Calculated properties

Sc3AgO [Pm-3m] / r²SCAN / magnetic moment 0.00 μB per formula unit
CoO$_2$Rb$_2$ [I4/mmm, #139] / r2SCAN+rVV10 (remark: the magnetic order is undecided) / net magnetic moment 0.00 μB per formula unit
Al$_{12}$O$_{17}$ [P6$_3$/mmc, #194] / r²SCAN / magnetic moment 0.00 μB/formula unit
Mo$_3$Se$_7$TeV [P3m1, #156] / r2SCAN+D3(BJ) (remark: another spin order may be lower) / magnetic moment 0.98 μB per formula unit